compound & symmetry & case & theory & remark & result \\
\hline
KVW3O12 & R3 & - & HSE06 hybrid DFT & - & theoretical bandgap 4.24 eV \\
Na-Au-Al compound NaAu₂Al & P6₃/mmc & - & r2SCAN meta-GGA & - & mass density 9.63 g/cm³; cohesive energy (E_coh) 3.22 eV atom⁻¹; density of states at the Fermi level 0.38 per eV per atom \\
L10 PdPt & P4/mmm & - & EAM (force field) & - & volume per atom 14.7 Å³ per atom \\
Mn₂O(SO₄) & I4₁/amd & - & r2SCAN+U & - & largest altermagnetic splitting between spin-up and spin-down bands 0.30 eV; average altermagnetic (AM) splitting of opposite-spin bands 0.059 eV; stabilization energy of the best altermagnetic state over the best non-altermagnetic state 0.1 meV per magnetic atom \\
rubidium palladium chromium sulfide (Rb₂PdCr₉S₁₆) & P1 & - & r2SCAN meta-GGA & - & mass density 3.93 g/cm³; E_hull (compound itself excluded from the hull) 25 meV atom⁻¹; cohesive energy (E_coh) 4.07 eV atom⁻¹ \\
barium iron rhodium oxide (Ba₂FeRhO₆) & R3̄m & - & r2SCAN meta-GGA & - & volume per atom 13.4 Å³ per atom \\
alpha-magnesium metal & - & ε_biax = +4.5% in the (101̄0) plane, all other strains zero & DFT (PBEsol) & - & density of states within about 0.2 eV of the Fermi energy 0.446 states/eV per atom; directionally averaged bare plasma frequency 7.842 eV; (ρλ)_avg over directions 9.530 10⁻¹⁶ Ω m²; mean biaxial stress (tension positive) 2.897 GPa \\
CuPt-ordered GaAlAs2 & R3m & (11-20) surface, 10.2 Å film & r2SCAN meta-GGA & doubtful: it includes the strain energy of another functional's geometry & surface energy γ 0.79 J/m^2 \\